DFT results

With DFT-r2SCAN, we obtain for V₂OH₂F₂ (space group C2/c) (+2.4% [010]/[001] shear strain) a magnetic moment of 0.57 μB per atom. Calculations on Y3Fe3Bi (space group P63/m) with DFT-r2SCAN yield a magnetic moment of 0.87 μB per atom. Calculations on Li₃V₂(PO₄)₃ (space group P2₁/c) with r2SCAN+U yield a magnetic moment of 0.20 μB per atom. With DFT-r2SCAN, we obtain for Y₈NiIn₃ (space group P6₃mc) a magnetic moment of 0.00 μB per atom. With r2SCAN+rVV10, we obtain for Cs₃LiU₂S₆ (space group C2/m) a magnetic moment of 0.33 μB per atom. Calculations on Ni₂(SO₄)₃ (space group C2/c) with r2SCAN+U yield a magnetic moment of 0.00 μB per atom. With DFT-r2SCAN, we obtain for BaPtRuO6 (space group P312) a magnetic moment of 0.22 μB per atom. Calculations on CsNdTe₄ (space group P4/nbm) with r2SCAN+rVV10 (remark: 4f moments left out) yield a magnetic moment of 0.00 μB per atom. With DFT-r2SCAN, we obtain for YSc2Fe (space group P21/m) a magnetic moment of 0.00 μB per atom. Calculations on Fe₆PbSi (space group P4/mmm) with DFT (LDA) yield a magnetic moment of 1.36 μB per atom. Calculations on MnTa2NbS8 (space group Pmm2) with r2SCAN+rVV10 yield a magnetic moment of 0.00 μB per atom. Calculations on FeCo₄AgGa₂ (space group P4/mmm) with DFT-PBEsol yield a magnetic moment of 0.76 μB per atom. With DFT-r2SCAN, we obtain for Sc3TaFe8 (space group R3m) a magnetic moment of 1.17 μB per atom. Calculations on Co₂PdCu₂ (space group C2/m) (parallel spin configuration) with OFR2 yield a magnetic moment of 0.71 μB per atom. Calculations on Sr₂YRuO₆ (space group Fm3̄m) with DFT-r2SCAN yield a magnetic moment of 0.00 μB per atom. With LAK, we obtain for MnCuN (space group P4/nmm) (at 12 GPa) a magnetic moment of 1.14 μB per atom. Calculations on Rb₂CN₂ (space group C2/m) with rev-vdW-DF2 yield a magnetic moment of 0.00 μB per atom. Calculations on C₁₆H₂₄N₂NiO₁₄S₂ (space group P1̄) with r2SCAN+rVV10 yield a magnetic moment of 0.03 μB per atom. With DFT-PBEsol, we obtain for AlB2-type CrB₂ (space group P6/mmm) a magnetic moment of 0.19 μB per atom. With DFT-r2SCAN, we obtain for LaCeCu₂O₂Se₂ (space group P4mm) a magnetic moment of 0.12 μB per atom. With DFT-r2SCAN, we obtain for AgMnSe₂ (space group P3̄m1) a magnetic moment of 1.00 μB per atom. Calculations on Co2PdSiO4 (space group Fmm2) (+1.5% biaxial strain in the (001) plane) with LDA+U yield a magnetic moment of 0.75 μB per atom. Calculations on BaVNiP₂ (space group I4̄m2) (under biaxial strain of +1.6% in the (110) plane) with mTASK yield a magnetic moment of 0.24 μB per atom. Calculations on V4Fe5Al (space group P4/mmm) with DFT-r2SCAN yield a magnetic moment of 0.00 μB per atom.